formula & space group & method & result \\
\hline
AcBiOSe$_2$ & #129 & r²SCAN+rVV10 & avg. Bader vol. (Bi) 25.1 Å3; avg. Bader vol. (Ac) 22.9 Å3; avg. Bader vol. (O) 13.8 Å3; avg. Bader vol. (Se) 34.1 Å3 \\
O$_8$P$_2$TiV & #1 & r²SCAN+U & avg. Bader vol. (Ti) 7.2 Å3; avg. Bader vol. (V) 10.5 Å3; avg. Bader vol. (P) 2.8 Å3; avg. Bader vol. (O) 15.2 Å3 \\